Simulation summary

compound & space group & method & V/N [Å^3/atom] \\
\hline
Ag2CdGeO4 & Pmn21 & DFT-r2SCAN & 14.8 \\